{"formula": "P63mc CdS(11-20) on P-1 Ca2V2O7(101)", "xc": "r2SCAN+rVV10", "ideal work of separation [J/m²]": 0.526, "minimum distance across the interface d_min [Å]": 2.28, "interfacial dipole [eV]": 1.05}
{"formula": "Cs2PbUS4", "sg": "P2/m", "xc": "r2SCAN+rVV10", "Cs 5p orbital occupancy per atom": 6.0, "normalized first moment of the occupied Cs 5p projected density of states about the VBM [eV]": -9.35, "Pb 6s orbital occupancy per atom": 1.9, "normalized first moment of the occupied Pb 6s projected density of states about the VBM [eV]": -7.19, "Pb 6p orbital occupancy per atom": 1.5, "U 6d orbital occupancy per atom": 2.3}